Simulation summary

- Ge3Si3N8 [P-6]: WC unit cell volume 161.0 Å³, number of formula units Z 1
- MoFe2Ni5 [I4/mmm]: PET-OMat-S (machine-learned potential) volume of the unit cell (Z = 2) 185.0 Å³, volume per atom 11.56 Å³
- CdZrSeO6 [P312, trigonal]: DFT (LDA) unit-cell volume (Z = 1) 108.8 Å³
- anti-PbCl2-type Rb2S: PET-OMat-S (machine-learned potential) volume of the conventional unit cell (Z = 4) 438.8 Å³, volume per atom 36.57 Å³